Simulation summary

compound  space group  method  result
Cs4LaNp3O12  I4/mmm  r²SCAN+U  unit-cell volume 695.6 Å³; number of formula units Z 2
La2TiH2O4  Fmm2  r²SCANh  unit cell volume 450.7 Å³; number of formula units Z 4